DFT results

[DFT (r2SCAN)] Rh2ScGe (#139) (remark: metallic, and in good metals electrons carry most of the heat): B/G = 2.41, longitudinal wave velocity = 5.64 km/s, transverse sound velocity = 2.92 km/s, vm = 3.27 km/s, Debye characteristic temperature = 395 K, minimum lattice thermal conductivity = 1.1 W/mK
[DFT (r2SCAN)] Ni8CoFe2 (#12) (remark: metallic, and in good metals electrons carry most of the heat): B/G = 2.13, longitudinal wave velocity = 6.20 km/s, transverse sound velocity = 3.33 km/s, vm = 3.72 km/s, Debye characteristic temperature = 501 K, minimum lattice thermal conductivity = 1.5 W/mK
[DFT (r2SCAN)] CaScPt2Ga4 (Amm2) (remark: metallic, and in good metals electrons carry most of the heat): B/G = 2.26, longitudinal wave velocity = 4.38 km/s, transverse sound velocity = 2.31 km/s, vm = 2.59 km/s, Debye characteristic temperature = 295 K, minimum lattice thermal conductivity = 0.74 W/mK
[DFT (r2SCAN)] Mn3Zr3Ge2Si (#189) (remark: metallic, and in good metals electrons carry most of the heat): B/G = 1.48, longitudinal wave velocity = 5.91 km/s, transverse sound velocity = 3.53 km/s, vm = 3.90 km/s, Debye characteristic temperature = 454 K, minimum lattice thermal conductivity = 1.1 W/mK
[DFT (r2SCAN)] Ti4AlC2 (Cmcm) (remark: metallic, and in good metals electrons carry most of the heat): B/G = 1.46, longitudinal wave velocity = 8.62 km/s, transverse sound velocity = 5.16 km/s, vm = 5.71 km/s, Debye characteristic temperature = 719 K, minimum lattice thermal conductivity = 1.9 W/mK
[DFT (r2SCAN)] CaScNi2P2 (P-3m1) (remark: metallic, and in good metals electrons carry most of the heat): B/G = 1.96, longitudinal wave velocity = 6.54 km/s, transverse sound velocity = 3.60 km/s, vm = 4.02 km/s, Debye characteristic temperature = 473 K, minimum lattice thermal conductivity = 1.2 W/mK
[DFT (r2SCAN)] AlNi2Nb2 (#65) (remark: metallic, and in good metals electrons carry most of the heat): B/G = 2.54, longitudinal wave velocity = 6.05 km/s, transverse sound velocity = 3.07 km/s, vm = 3.44 km/s, Debye characteristic temperature = 423 K, minimum lattice thermal conductivity = 1.2 W/mK
[DFT (r2SCAN)] GaCuGeS4 (#82): B/G = 1.56, longitudinal wave velocity = 4.97 km/s, transverse sound velocity = 2.92 km/s, vm = 3.24 km/s, Debye characteristic temperature = 354 K, minimum lattice thermal conductivity = 0.81 W/mK
[DFT (r2SCAN)] AgCu5Sc6 (#65) (remark: metallic, and in good metals electrons carry most of the heat): B/G = 2.33, longitudinal wave velocity = 5.19 km/s, transverse sound velocity = 2.71 km/s, vm = 3.03 km/s, Debye characteristic temperature = 348 K, minimum lattice thermal conductivity = 0.88 W/mK
[r2SCAN+U] VTaSr2O6 (#87): B/G = 1.77, longitudinal wave velocity = 6.72 km/s, transverse sound velocity = 3.81 km/s, vm = 4.24 km/s, Debye characteristic temperature = 544 K, minimum lattice thermal conductivity = 1.5 W/mK
[DFT (r2SCAN)] ZnPdCaGe2 (#119) (remark: metallic, and in good metals electrons carry most of the heat): B/G = 2.27, longitudinal wave velocity = 4.63 km/s, transverse sound velocity = 2.44 km/s, vm = 2.73 km/s, Debye characteristic temperature = 306 K, minimum lattice thermal conductivity = 0.75 W/mK
[r2SCAN+rVV10] MnY4Se7 (#8): B/G = 2.13, longitudinal wave velocity = 4.54 km/s, transverse sound velocity = 2.44 km/s, vm = 2.72 km/s, Debye characteristic temperature = 278 K, minimum lattice thermal conductivity = 0.62 W/mK
[DFT (r2SCAN)] Sn7Pt2Ba3 (#65) (remark: metallic, and in good metals electrons carry most of the heat): B/G = 1.98, longitudinal wave velocity = 3.45 km/s, transverse sound velocity = 1.90 km/s, vm = 2.11 km/s, Debye characteristic temperature = 205 K, minimum lattice thermal conductivity = 0.43 W/mK
[r2SCAN+rVV10] CdRb2P2Se6 (#14): B/G = 2.10, longitudinal wave velocity = 2.81 km/s, transverse sound velocity = 1.52 km/s, vm = 1.69 km/s, Debye characteristic temperature = 164 K, minimum lattice thermal conductivity = 0.34 W/mK
[DFT (r2SCAN)] GaPt6Mg5 (#71) (remark: metallic, and in good metals electrons carry most of the heat): B/G = 2.06, longitudinal wave velocity = 4.45 km/s, transverse sound velocity = 2.41 km/s, vm = 2.69 km/s, Debye characteristic temperature = 323 K, minimum lattice thermal conductivity = 0.84 W/mK
[DFT (r2SCAN)] NdI3O9 (#14): B/G = 1.50, longitudinal wave velocity = 3.56 km/s, transverse sound velocity = 2.12 km/s, vm = 2.34 km/s, Debye characteristic temperature = 280 K, minimum lattice thermal conductivity = 0.70 W/mK
[DFT (r2SCAN)] PtCoMn6 (#123) (remark: metallic, and in good metals electrons carry most of the heat): B/G = 1.45, longitudinal wave velocity = 5.11 km/s, transverse sound velocity = 3.06 km/s, vm = 3.39 km/s, Debye characteristic temperature = 424 K, minimum lattice thermal conductivity = 1.1 W/mK
[DFT (r2SCAN)] Ga4Au3PtLa2 (#115) (remark: metallic, and in good metals electrons carry most of the heat): B/G = 3.48, longitudinal wave velocity = 3.67 km/s, transverse sound velocity = 1.67 km/s, vm = 1.89 km/s, Debye characteristic temperature = 205 K, minimum lattice thermal conductivity = 0.52 W/mK
[DFT (r2SCAN)] Zr4Co3Rh (Pm) (remark: metallic, and in good metals electrons carry most of the heat): B/G = 3.00, longitudinal wave velocity = 4.89 km/s, transverse sound velocity = 2.35 km/s, vm = 2.64 km/s, Debye characteristic temperature = 307 K, minimum lattice thermal conductivity = 0.82 W/mK
[DFT (r2SCAN)] ZrMoFe4 (F-43m) (remark: metallic, and in good metals electrons carry most of the heat): B/G = 1.75, longitudinal wave velocity = 5.90 km/s, transverse sound velocity = 3.36 km/s, vm = 3.73 km/s, Debye characteristic temperature = 461 K, minimum lattice thermal conductivity = 1.2 W/mK
[DFT (r2SCAN)] InPt4Tb (#216) (remark: metallic, and in good metals electrons carry most of the heat): B/G = 3.01, longitudinal wave velocity = 4.02 km/s, transverse sound velocity = 1.93 km/s, vm = 2.17 km/s, Debye characteristic temperature = 245 K, minimum lattice thermal conductivity = 0.63 W/mK
[DFT (r2SCAN)] Al3Au4Zr (#166) (remark: metallic, and in good metals electrons carry most of the heat): B/G = 5.56, longitudinal wave velocity = 3.83 km/s, transverse sound velocity = 1.46 km/s, vm = 1.66 km/s, Debye characteristic temperature = 191 K, minimum lattice thermal conductivity = 0.56 W/mK
[r2SCAN+rVV10] InBiTe (#62): B/G = 1.69, longitudinal wave velocity = 2.48 km/s, transverse sound velocity = 1.43 km/s, vm = 1.59 km/s, Debye characteristic temperature = 145 K, minimum lattice thermal conductivity = 0.28 W/mK
[DFT (r2SCAN)] Y3IrAg (Fmmm) (remark: metallic, and in good metals electrons carry most of the heat): B/G = 4.50, longitudinal wave velocity = 3.48 km/s, transverse sound velocity = 1.44 km/s, vm = 1.63 km/s, Debye characteristic temperature = 167 K, minimum lattice thermal conductivity = 0.42 W/mK
[DFT (r2SCAN)] GaTi2Si3 (#38) (remark: metallic, and in good metals electrons carry most of the heat): B/G = 1.23, longitudinal wave velocity = 7.65 km/s, transverse sound velocity = 4.77 km/s, vm = 5.26 km/s, Debye characteristic temperature = 641 K, minimum lattice thermal conductivity = 1.6 W/mK
[r2SCAN+rVV10] NaBC6H3F5 (P21): B/G = 3.06, longitudinal wave velocity = 3.61 km/s, transverse sound velocity = 1.72 km/s, vm = 1.94 km/s, Debye characteristic temperature = 261 K, minimum lattice thermal conductivity = 0.80 W/mK
[DFT (r2SCAN)] Ir6MnCr (#123) (remark: metallic, and in good metals electrons carry most of the heat): B/G = 1.51, longitudinal wave velocity = 5.52 km/s, transverse sound velocity = 3.27 km/s, vm = 3.62 km/s, Debye characteristic temperature = 449 K, minimum lattice thermal conductivity = 1.2 W/mK
[DFT (r2SCAN)] In3Y2Sr (#123) (remark: metallic, and in good metals electrons carry most of the heat): B/G = 2.30, longitudinal wave velocity = 3.57 km/s, transverse sound velocity = 1.87 km/s, vm = 2.10 km/s, Debye characteristic temperature = 204 K, minimum lattice thermal conductivity = 0.44 W/mK
[DFT (r2SCAN)] Rh3Fe2Mn (#123) (remark: metallic, and in good metals electrons carry most of the heat): B/G = 1.84, longitudinal wave velocity = 5.94 km/s, transverse sound velocity = 3.34 km/s, vm = 3.71 km/s, Debye characteristic temperature = 462 K, minimum lattice thermal conductivity = 1.2 W/mK
[DFT (r2SCAN)] Au4SrBa4 (#12) (remark: metallic, and in good metals electrons carry most of the heat): B/G = 2.26, longitudinal wave velocity = 2.37 km/s, transverse sound velocity = 1.25 km/s, vm = 1.40 km/s, Debye characteristic temperature = 122 K, minimum lattice thermal conductivity = 0.23 W/mK
[r2SCAN+rVV10] GeSi2Se6 (#15): B/G = 1.54, longitudinal wave velocity = 3.44 km/s, transverse sound velocity = 2.03 km/s, vm = 2.25 km/s, Debye characteristic temperature = 226 K, minimum lattice thermal conductivity = 0.48 W/mK
[r2SCAN+U] V3O2F6 (#2): B/G = 1.80, longitudinal wave velocity = 6.28 km/s, transverse sound velocity = 3.55 km/s, vm = 3.95 km/s, Debye characteristic temperature = 519 K, minimum lattice thermal conductivity = 1.5 W/mK